First-principles data

Compound, Space group, Functional, Result
Zn₂SnSb₂Te, R3m, r2SCAN+rVV10, "unit-cell volume (hexagonal axes, Z = 3) 541.6 Å³"
ordered Ba₀.₅Ca₀.₅HfO₃, P4/mmm, CHGNet 0.3.0 (machine-learned potential), volume of the unit cell 143.3 Å³; number of atoms in the cell 10
InGa₆As₆Sb, R3m, GFN1-xTB (tight binding), "unit cell volume (hexagonal axes, 42 atoms) 1045 Å³"
SnSCNF, Pnma, r2SCAN+rVV10, cell volume V (20 atoms) 385.4 Å³
Cs₃TeO₃F₃, R3, DFT-PBEsol, "cell volume (hexagonal axes, 30 atoms) 638.3 Å³; volume per atom 21.28 Å³"
Ti₃Ag, Pm3̄m, DFT-PBEsol, unit cell volume 65.78 Å³; number of atoms in the cell 4
BiAs, R3m, r2SCAN+D4, cell volume V (hexagonal axes) 168.1 Å³; number of atoms in the cell 6; volume per atom 28.01 Å³
ordered Mg₀.₅Zn₀.₅O, R3̄m, rigid-ion Morse (force field), "volume of the conventional unit cell (hexagonal axes, 24 atoms) 222.9 Å³; volume per atom 9.287 Å³"